Calculated properties

crystal, space group, functional, remark, total magnetic moment [μB/formula unit]
PdPt2Fe4, I4mm, DFT-PBEsol, another spin order may be lower, 10.99
ScCoSr2O6, C2/m, r2SCAN+U, -, 2.0
NiDy2Ge6, Cmce, DFT-r2SCAN, 4f moments left out, 0.00
CrPb2N2, I4/mmm, rev-vdW-DF2, another spin order may be lower, 2.00